Calculated properties

With r2SCAN+rVV10, we obtain for TiPO3F3 in Pca21, #29 a density of 2.66 g/cm^3, a formation energy with respect to competing phases of 25 meV/atom and an E_coh per atom of 5.52 eV per atom.